According to PBEsol, Ga4In3Sb4As3 [R3m] has a volume of the unit cell (hexagonal axes) of 1198 Å³ and a number of atoms in the cell of 42. At the r2SCAN+rVV10 level, Pb3O5C [P21/m] shows a volume of the unit cell (18 atoms) of 302.4 Å³ and a volume per atom of 16.80 Å³. At the PET-OMat-S (machine-learned potential) level, iron(II) sulfide [P63/mmc] (remark: doubtful: it relaxed to a cell whose proportions differ from the given one's by over 8%) shows a unit-cell volume of 56.52 Å³ and a number of atoms in the cell of 4. At the PET-OMAD-S (machine-learned potential) level, Sc2PdCdZn2 [Amm2] shows a unit-cell volume (Z = 4) of 416.6 Å³. At the vdW-DF2 level, Pt6SiGe3 [C2/m] shows a cell volume (20 atoms) of 362.5 Å³. At the PET-MAD-S 1.6 (machine-learned potential) level, ScCsI4 [Cmmm] shows a cell volume (12 atoms) of 599.6 Å³. At the PBEsol level, Ti6Ge2Si [P-62m] shows a volume of the conventional unit cell of 141.2 Å³ and a number of atoms in the cell of 9. At the r2SCAN level, AlPtCo5W [Amm2] shows a volume of the unit cell (Z = 2) of 195.0 Å³. According to r2SCAN+U, BiNiO3 [R3] has a volume of the unit cell (hexagonal axes, 30 atoms) of 369.3 Å³. According to r2SCAN, Nb8C7 [Fm-3m] has a unit cell volume (Z = 4) of 712.2 Å³. At the PBEsol level, FeBa2F6 [I4/mmm] shows a conventional cell volume of 271.4 Å³ and a number of atoms in the cell of 18. At the r2SCAN level, M'-type lutetium tantalate shows a conventional cell volume (Z = 2) of 142.7 Å³. At the Stillinger-Weber (force field) level, ordered Cd0.8Zn0.2Se0.2Te0.8 [Cm] shows a unit cell volume (20 atoms) of 629.3 Å³. At the LDA level, zirconium disulfide [Pca21] shows a cell volume V (12 atoms) of 227.5 Å³. According to MACE-MPA-0 (machine-learned potential), Al3Co3TiTa [Pmm2] has a unit cell volume of 109.4 Å³ and a number of atoms in the cell of 8. According to optB88-vdW, SnOsVLi [F-43m] has a conventional cell volume (Z = 4) of 240.7 Å³. According to Stillinger-Weber (force field), Hg7S4Se3 [R3m] has a cell volume (hexagonal axes) of 1107 Å³ and a number of formula units Z of 3. According to r2SCAN+rVV10, chromium(III) telluride [P63/mmc] has a unit-cell volume of 251.7 Å³ and a number of atoms in the cell of 10. According to r2SCAN+rVV10, Ti6Ru6GeAsP4 [P-62m] has a cell volume V of 252.9 Å³ and a number of atoms in the cell of 18. According to r2SCAN, ordered AlAs0.75P0.25 [P3m1] has a conventional cell volume (8 atoms) of 178.3 Å³. At the r2SCAN+rVV10 level, tin monoxide [Pca21] shows a cell volume (8 atoms) of 151.7 Å³ and a volume per atom of 18.96 Å³. At the PBEsol level, Nb2CuNaO6 [R3] shows a volume of the unit cell (hexagonal axes, 30 atoms) of 339.7 Å³. According to PET-OMat-S (machine-learned potential), TaRb3S4 [I-43m] has a unit cell volume of 547.7 Å³ and a number of atoms in the cell of 16. At the HSE06 level, Ta8Ru3Zn [P4/mmm] shows a unit-cell volume of 197.7 Å³ and a number of formula units Z of 1. At the r2SCAN level, Cr2V2C3 [Cmcm] shows a conventional cell volume of 262.6 Å³ and a number of atoms in the cell of 28. According to r2SCAN, Ga4V2Y [I4/mmm] has a cell volume (Z = 2) of 232.1 Å³ and a volume per atom of 16.58 Å³. At the PET-OMat-S (machine-learned potential) level, NiZr3Ge2Si2 [Pmm2] shows a conventional cell volume of 139.2 Å³ and a number of atoms in the cell of 8. According to r2SCAN, PtNi2Th3P4 [I-42d] has a conventional cell volume of 767.2 Å³ and a number of formula units Z of 4. According to r2SCAN, Ga5Ta10GeC2 [Amm2] has a unit-cell volume of 542.9 Å³ and a number of formula units Z of 2. At the r2SCAN level, MoNbTa4C6 [Cm] shows a cell volume V of 265.5 Å³ and a number of formula units Z of 2. At the PET-OMat-S (machine-learned potential) level, Au2Ag7 [I4/mmm] shows a conventional cell volume of 321.0 Å³ and a number of formula units Z of 2. At the PBEsol level, ordered Cd0.5Zn0.5Se0.5Te0.5 [P3m1] shows a unit-cell volume of 112.3 Å³ and a number of atoms in the cell of 4.